First-principles data

Q: What does PBEsol give for monoclinic zirconium ditelluride (ZrTe2) (space group C2/m)?
A: The unit cell volume is 308.1 Å³ and the number of atoms in the cell is 12.

Q: What does PBEsol+D3 give for tetragonal LaInN2 (space group P4/mmm)?
A: The volume of the conventional unit cell is 61.86 Å³ and the number of atoms in the cell is 4.

Q: What does PET-OMat-S+D3(BJ) (machine-learned potential) give for NaMgLaMoO6 (space group F-43m)?
A: The unit-cell volume is 477.7 Å³ and the number of formula units Z is 4.

Q: What does PET-OMAD-S (machine-learned potential) give for orthorhombic RuGa2 (space group Fddd)?
A: The conventional cell volume is 332.4 Å³ and the number of formula units Z is 8.